First-principles data

According to Boltzmann equation in r2SCAN, Ga2SnTe (space group I-42d) has a share of the lattice thermal conductivity that is tunnelling between modes at 300 K by the Boltzmann equation in r2SCAN of 1.45 %, a ratio of the best direction's lattice thermal conductivity to the worst's at 300 K by the Boltzmann equation in r2SCAN of 1.12, a lattice thermal conductivity in r2SCAN at 300 K in the worst direction of 8.20 W/(m K), a mean width of the phonons, as a share of their frequency, at 300 K by the Boltzmann equation in r2SCAN of 1.14 % and a mean lattice thermal conductivity at 300 K by the Boltzmann equation in r2SCAN of 8.88 W/(m K).